Calculations on rhombohedral InSbTeZn (space group R-3m) with r2SCAN+rVV10 yield a formation enthalpy of -0.21 eV/atom.

With PET-OMat-S+D3(BJ) (machine-learned potential), we obtain for tetragonal Al<sub>3</sub>As<sub>2</sub>P (space group I-4m2) an elastic stiffness coefficient c<sub>44</sub> of 54.61 GPa, a Voigt-Reuss-Hill Poisson ratio ν<sub>VRH</sub> of 0.273, a calculated Vickers hardness (empirical relation) of 6.274 GPa, a polycrystalline longitudinal sound velocity of 6.343 km/s, a polycrystalline shear wave velocity of 3.543 km/s and a Debye temperature (elastic) of 419.8 K.

With r2SCAN, we obtain for tetragonal Ir<sub>3</sub>Rh (space group I4/mmm) an unscreened intraband plasma energy of 9.14 eV, an unscreened plasma energy (minimum over polarisation directions) of 8.52 eV, a −Re(ε)/Im(ε) at a wavelength of 633 nm of 0.69, a solar absorptivity of the opaque material of 19 %, a daylight transmission at 10 nm thickness of 9 % and a width of the hyperbolic frequency range of 0.00 eV.

Calculations on trigonal HfPt<sub>6</sub>Rh<sub>2</sub> (space group P-31m) with r2SCAN yield a ρ of 18.64 g/cc, an E<sub>compound</sub> − E<sub>competing</sub> phases of 99 meV/atom, a cohesive energy (E<sub>coh</sub>) of 6.15 eV/atom and a total DOS at the Fermi energy of 1.03 per eV per atom.

Calculations on monoclinic BGaH<sub>5</sub>NO<sub>9</sub>P<sub>2</sub> (space group P2<sub>1</sub>/c) with HSE06 yield a computed energy gap of 6.93 eV.

Calculations on triclinic CrGe<sub>2</sub>La<sub>6</sub>Se<sub>14</sub> (space group P1) with r2SCAN+rVV10 yield a 24 component of the elastic stiffness tensor in Voigt notation of 0.5 GPa, a 25 component of the elastic stiffness tensor in Voigt notation of -1.7 GPa, a 26 component of the elastic stiffness tensor in Voigt notation of -1.1 GPa, a 34 component of the elastic stiffness tensor in Voigt notation of -0.8 GPa, a 35 component of the elastic stiffness tensor in Voigt notation of 1.0 GPa and a 36 component of the elastic stiffness tensor in Voigt notation of 1.0 GPa.

Calculations on the oxygen vacancy in monoclinic C<sub>9</sub>H<sub>5</sub>CrNO<sub>4</sub> (space group P2<sub>1</sub>/c) (site 4e at 0.45 0.62 0.05) with r2SCAN+rVV10 with HSE06 band edges yield a number of unpaired spins in charge state +1 of 1, a number of unpaired spins in charge state 0 of 0.00 and a number of unpaired spins in charge state -1 of 1.

With r2SCAN+rVV10, we obtain for C16H16CoN2O4 (space group P-1) a B<sub>0</sub> of 22 GPa.

With r2SCAN, we obtain for B5P2Bi2Sb (space group R3m) (-1.2% biaxial strain in the (11-20) plane) a strain energy per atom of 4.130 meV/atom and an average of the two in-plane principal stresses (tension taken as positive) of -3.433 GPa.

Calculations on monoclinic BiNa<sub>2</sub>PuSe<sub>4</sub> (space group P2/m) with r2SCAN+rVV10 yield an energy above the convex hull of 0.0 meV/atom, a cohesive energy (E<sub>coh</sub>) of 3.73 eV/atom, a ρ of 6.40 g/cc and a spin-orbit-corrected formation energy per atom of -1.261 eV/atom.

Calculations on SnHg4S2Te3 (space group I4mm) with r2SCAN yield a DOS within ~0.2 eV of E<sub>F</sub> of 0.347 states/eV per atom.

Calculations on Co and Fe on each other's sites in Fe7Co (space group I4/mmm) (charge: 0) with r2SCAN yield a formation energy of a close antisite pair of -0.06 eV.

With r2SCAN + SOC, we obtain for orthorhombic Au<sub>7</sub>Rb<sub>3</sub> (space group Cmmm) (remark: The undoped crystal's own electrons and holes change the coefficient by 10 μV/K or more up to 10²¹ per cm³ at 300 K, up to 10²¹ at 600 K and up to 10²¹ at 900 K, and the second set's often at heavier doping and lower temperature too. Those values, of which some even have their sign reversed, hang on the overlap, and on giving electrons and holes the same relaxation time. r2SCAN can close a real gap. HSE06 gives these bands no gap) an intrinsic S<sub>cc</sub>(300 K) of -4 μV/K, an intrinsic S<sub>cc</sub>(600 K) of -7 μV/K and an intrinsic S<sub>cc</sub>(900 K) of -7 μV/K.

Calculations on rhombohedral Cl<sub>6</sub>CsOs (space group R-3m) with r2SCAN+rVV10 yield a net magnetization of 0.00 μ_B/atom.

With r2SCAN with HSE06 band edges, we obtain for Si vacancy in AgCuCdSiSe4 (space group I-4) (remark: further charges may be stable) a zero-phonon line energy E<sub>ZPL</sub> for capture of an electron by the defect with charge +2 of 0.91 eV, a lattice relaxation energy for electron capture by the +2 charge state of 0.31 eV, a ⟨ħω⟩ (e⁻ capture, initial q = +2) of 17 meV, a lower limit on the Huang–Rhys factor for electron capture by a center of charge +2 of 17.9, a classical NMP barrier (e⁻ capture, initial charge state +2) of 0.30 eV and an emission maximum assuming radiative electron capture by a center of charge +2 of 0.61 eV.

Calculations on monoclinic I<sub>4</sub>LiSn (space group C2/m) with r2SCAN+rVV10 yield a formation enthalpy of -0.72 eV/atom.